First-principles data

- Gd2NCl3 [Pbcn]: r2SCAN shifted to the HSE06 gap onset of direct absorption at 1 per μm 4.78 eV, calculated onset above band gap 0.05 eV, onset of direct absorption at 10 per μm 4.93 eV, direct absorption at 589 nm 0.00 per μm, efficiency of an ideal solar cell 0.5 μm thick by direct absorption 0.0 %
- NaMgUBr6 [P-31c]: r2SCAN+U shifted to the HSE06 gap onset of direct absorption at 1 per μm 3.03 eV, calculated onset above band gap 0.00 eV, onset of direct absorption at 10 per μm 3.37 eV, direct absorption at 589 nm 0.00 per μm, efficiency of an ideal solar cell 0.5 μm thick by direct absorption 3.9 %